Simulation summary

[r²SCAN] monoclinic Ba5B4O10F2 in C2/c, #15: energy above hull = 0.0 meV/atom, cohesive energy = 6.26 eV/atom, density = 4.87 g/cm³
[r²SCAN] monoclinic Sn4O9P2 in P21/c, #14: energy above hull = 15 meV/atom, cohesive energy = 4.93 eV/atom, density = 4.73 g/cm³, formation energy with spin-orbit coupling = -1.893 eV/atom
[r²SCAN+U] Fe2O(BO3) in P21/c: energy above hull = 25 meV/atom, density = 4.44 g/cm³
[r²SCAN] K4(O2)6Br in Im-3: energy above hull = 39 meV/atom, cohesive energy = 2.99 eV/atom, density = 2.40 g/cm³
[r²SCAN+rVV10] monoclinic InSrKAs2 in C2/m, #12: energy above hull = 47 meV/atom, cohesive energy = 3.16 eV/atom, density = 4.13 g/cm³
[r²SCAN+rVV10] monoclinic PdGeS3 in C2/m, #12: energy above hull = 0.0 meV/atom, cohesive energy = 3.98 eV/atom, density = 4.27 g/cm³; vs measured: PdGeS3 (monoclinic): density 4.298 g/cm³ (X-ray density)
[r²SCAN+U] triclinic Mn5TiP6O24 in P1, #1: energy above hull = 37 meV/atom, density = 3.38 g/cm³
[r²SCAN+U+rVV10] rhombohedral NiSnF6·6H2O in R-3, #148: energy above hull = 0.0 meV/atom, density = 2.53 g/cm³, formation energy with spin-orbit coupling = -1.570 eV/atom
[r²SCAN] cubic SrK10Si12 in I-43m, #217: energy above hull = 104 meV/atom, cohesive energy = 2.96 eV/atom, density = 1.99 g/cm³
[r²SCAN+rVV10] triclinic C24H20CdN10O6 in P-1, #2: energy above hull = 342 meV/atom, cohesive energy = 4.96 eV/atom, density = 1.85 g/cm³
[r²SCAN+rVV10] monoclinic C6H8N4O6S2 in C2/c, #15: energy above hull = 217 meV/atom, cohesive energy = 4.61 eV/atom, density = 1.95 g/cm³
[r²SCAN+rVV10] HgC2NH2I2 in P-1: energy above hull = 188 meV/atom, cohesive energy = 3.67 eV/atom, density = 4.81 g/cm³, formation energy with spin-orbit coupling = -0.098 eV/atom
[r²SCAN] rhombohedral GdGa3B4O12 in R32, #155: energy above hull = 0.0 meV/atom, cohesive energy = 6.15 eV/atom, density = 5.17 g/cm³
[r²SCAN] Sr2Zn3O5 in Immm: energy above hull = 82 meV/atom, cohesive energy = 4.32 eV/atom, density = 5.80 g/cm³
[r²SCAN] BiScGeO5 in C2/c: energy above hull = 45 meV/atom, cohesive energy = 5.34 eV/atom, density = 6.36 g/cm³, formation energy with spin-orbit coupling = -2.227 eV/atom
[r²SCAN] tetragonal AgBaLiGeS4 in I-4, #82: energy above hull = 0.0 meV/atom, cohesive energy = 3.97 eV/atom, density = 4.07 g/cm³
[r²SCAN+U] monoclinic Co2BaCs2O6 in C2/m, #12: energy above hull = 148 meV/atom, density = 4.29 g/cm³
[r²SCAN+rVV10] orthorhombic CdCa2As2 in Cmc21, #36: energy above hull = 0.0 meV/atom, cohesive energy = 3.50 eV/atom, density = 4.54 g/cm³
[r²SCAN] tetragonal Cu2LuGdO2Te2 in P4mm, #99: energy above hull = 52 meV/atom, cohesive energy = 5.26 eV/atom, density = 8.39 g/cm³, formation energy with spin-orbit coupling = -1.954 eV/atom
[r²SCAN+U] Fe4As5O13 in P-1: energy above hull = 0.0 meV/atom, density = 4.44 g/cm³; vs measured: density 4.3 g/cm³ (schneiderhöhnite, measured specific gravity)
[r²SCAN+rVV10] orthorhombic La2LiRbSe4 in Cmcm, #63: energy above hull = 4 meV/atom, cohesive energy = 4.76 eV/atom, density = 4.74 g/cm³
[r²SCAN] trigonal Rb3LuAs2O8 in P-3m1, #164: energy above hull = 7 meV/atom, cohesive energy = 4.70 eV/atom, density = 4.96 g/cm³
[r²SCAN+U] triclinic SnAl2FeO6 in P1, #1: energy above hull = 80 meV/atom, density = 5.45 g/cm³, formation energy with spin-orbit coupling = -2.510 eV/atom
[r²SCAN] orthorhombic RbBrO4 in Pnma, #62: energy above hull = 253 meV/atom, cohesive energy = 2.67 eV/atom, density = 3.51 g/cm³; vs measured: density 3.68 g/cm³ (298 K)